DFT results

With HSE06, we obtain for Al1 Ga3 Se1 Te5 (Cm) a unit cell volume (20 atoms) of 630.0 Å³.